| Compound | Symmetry | Functional | Electronic DOS in a window of about ±0.2 eV centered on the Fermi energy [states/eV per atom] | Electron spin polarization in an energy window around E_F [%] | Highest spin magnetic moment among all atomic sites [μ_B] |
|---|---|---|---|---|---|
| MgDyAlPb2 | P3m1 | LDA (VWN) | 3.648 | -95.64 | 4.610 |